Compound; Space group; Functional; Result; measured
tetragonal Sc₂Ag₃; I4/mmm, #139; r²SCAN; "E_hull 21 meV/atom; E_coh 3.59 eV per atom; electronic DOS g(E_F) 0.62 per eV per atom; band value of the electronic specific heat coefficient 7.30 mJ/(mol K²); mass density 7.17 g/cm³"; -
Y4Ni2Zn5; P2/m; r²SCAN; "E_hull 103 meV/atom; E_coh 3.35 eV per atom; electronic DOS g(E_F) 0.70 per eV per atom; band value of the electronic specific heat coefficient 18.0 mJ/(mol K²); mass density 6.04 g/cm³"; -
tetragonal ordered Mg₀.₇₅Zn₀.₂₅Zr₃; P4/mmm, #123; r²SCAN; "E_hull 55 meV/atom; E_coh 4.67 eV per atom; electronic DOS g(E_F) 0.90 per eV per atom; band value of the electronic specific heat coefficient 8.48 mJ/(mol K²); mass density 5.82 g/cm³"; -
cubic Mg₃PtN; Pm3̄m, #221; r²SCAN; "E_hull 142 meV/atom; E_coh 3.85 eV per atom; electronic DOS g(E_F) 0.32 per eV per atom; band value of the electronic specific heat coefficient 3.80 mJ/(mol K²); mass density 6.48 g/cm³; formation energy per atom including spin-orbit coupling -0.704 eV per atom"; -
La6Rh3Ag; P21/m; r²SCAN; "E_hull 17 meV/atom; E_coh 4.86 eV per atom; electronic DOS g(E_F) 0.59 per eV per atom; band value of the electronic specific heat coefficient 13.9 mJ/(mol K²); mass density 6.91 g/cm³"; -
triclinic Zr₂₃S₃₂; P1, #1; r²SCAN; "E_hull 58 meV/atom; E_coh 5.91 eV per atom; electronic DOS g(E_F) 0.29 per eV per atom; band value of the electronic specific heat coefficient 37.9 mJ/(mol K²); mass density 4.65 g/cm³"; -
orthorhombic ordered LaGa₁.₅Al₀.₅; Fmmm, #69; r²SCAN; "E_hull 2 meV/atom; E_coh 4.08 eV per atom; electronic DOS g(E_F) 0.48 per eV per atom; band value of the electronic specific heat coefficient 3.42 mJ/(mol K²); mass density 5.85 g/cm³"; -
orthorhombic Zr₃CuN; Cmcm, #63; r²SCAN; "E_hull 0.0 meV/atom; E_coh 6.10 eV per atom; electronic DOS g(E_F) 0.66 per eV per atom; band value of the electronic specific heat coefficient 7.80 mJ/(mol K²); mass density 7.04 g/cm³"; -
Lu5Si3; P63/mcm; r²SCAN; "E_hull 0.0 meV/atom; E_coh 5.22 eV per atom; electronic DOS g(E_F) 0.46 per eV per atom; band value of the electronic specific heat coefficient 8.64 mJ/(mol K²); mass density 8.95 g/cm³"; density = 8.884 g/cm³ (X-ray)
orthorhombic BaAcMnS₄; Cmcm, #63; r²SCAN; "E_hull 22 meV/atom; E_coh 4.89 eV per atom; electronic DOS g(E_F) 0.13 per eV per atom; band value of the electronic specific heat coefficient 2.24 mJ/(mol K²); mass density 5.31 g/cm³; formation energy per atom including spin-orbit coupling -1.942 eV per atom"; -
Au2ZrGe; P4/mmm; r²SCAN; "E_hull 100 meV/atom; E_coh 4.53 eV per atom; electronic DOS g(E_F) 0.30 per eV per atom; band value of the electronic specific heat coefficient 2.80 mJ/(mol K²); mass density 12.62 g/cm³; formation energy per atom including spin-orbit coupling -0.435 eV per atom"; -
orthorhombic YRu₂Ge₃; Cmcm, #63; r²SCAN; "E_hull 103 meV/atom; E_coh 5.25 eV per atom; electronic DOS g(E_F) 0.34 per eV per atom; band value of the electronic specific heat coefficient 4.80 mJ/(mol K²); mass density 7.97 g/cm³"; -
MgIr4Ge6; I-42m; r²SCAN; "E_hull 0.0 meV/atom; E_coh 5.23 eV per atom; electronic DOS g(E_F) 0.13 per eV per atom; band value of the electronic specific heat coefficient 3.3 mJ/(mol K²); mass density 10.7 g/cm³; formation energy per atom including spin-orbit coupling -0.355 eV per atom"; -
trigonal ScHfSnC; P3̄m1, #164; r²SCAN; "E_hull 75 meV/atom; E_coh 6.13 eV per atom; electronic DOS g(E_F) 0.42 per eV per atom; band value of the electronic specific heat coefficient 3.92 mJ/(mol K²); mass density 8.28 g/cm³; formation energy per atom including spin-orbit coupling -0.817 eV per atom"; -
tetragonal KCoRuP₂; I4̄m2, #119; r²SCAN; "E_hull 0.0 meV/atom; E_coh 4.40 eV per atom; electronic DOS g(E_F) 0.32 per eV per atom; band value of the electronic specific heat coefficient 3.80 mJ/(mol K²); mass density 4.56 g/cm³"; -
cubic CuAl₇; Fm3̄m, #225; r²SCAN; "E_hull 67 meV/atom; E_coh 3.64 eV per atom; electronic DOS g(E_F) 0.32 per eV per atom; band value of the electronic specific heat coefficient 6.08 mJ/(mol K²); mass density 3.43 g/cm³"; -